Crystal; Space group; Functional; Remark; Result
BaThIr2N2; #115; r2SCAN; -; "conventional cell volume 115.7 Å³; number of formula units Z 1"
As2SiO5; #36; AM05; doubtful: it relaxed to a cell whose proportions differ from the given one's by over 8%; "conventional cell volume 423.7 Å³; number of formula units Z 4"
Au2RuO5; #74; r2SCAN; -; "conventional cell volume 457.9 Å³; number of atoms in the cell 32"
Cu2HgTeI2; Cmc21; r²SCAN+rVV10; -; conventional cell volume (24 atoms) 708.5 Å³
MnRhBe2; #225; r2SCAN; -; conventional cell volume (16 atoms) 168.8 Å³
Mg2Mn3O8; #12; PBEsol; -; "conventional cell volume 260.0 Å³; number of formula units Z 2"
TaTe2; #160; rev-vdW-DF2; -; "conventional cell volume (hexagonal axes) 240.8 Å³; number of formula units Z 3"
La2TaSbO8; #2; HSE06; -; "conventional cell volume (Z = 1) 162.4 Å³; volume per atom 13.53 Å³"
NaAlAsI; #69; PBE; -; conventional cell volume (32 atoms) 897.9 Å³
K3HF2; P-3m1; PET-MAD-S 1.6 (machine-learned potential); -; conventional cell volume (6 atoms) 118.6 Å³
CsNdNb2O7; #123; r2SCAN; -; "conventional cell volume (11 atoms) 171.2 Å³; volume per atom 15.56 Å³"
Ge10Sn3SiC2; #8; r2SCAN; -; conventional cell volume (32 atoms) 688.7 Å³
HfCo3C4; #176; PBE; -; "conventional cell volume 157.1 Å³; number of atoms in the cell 16"
NaRhO2; #166; PBEsol; -; "conventional cell volume (hexagonal axes) 158.7 Å³; number of formula units Z 3"
rock-salt YbSe; Fm-3m; PBEsol; -; "conventional cell volume 187.3 Å³; number of formula units Z 4"
keutschite (AgCu2AsS4); -; r2SCAN; -; conventional cell volume (16 atoms) 311.2 Å³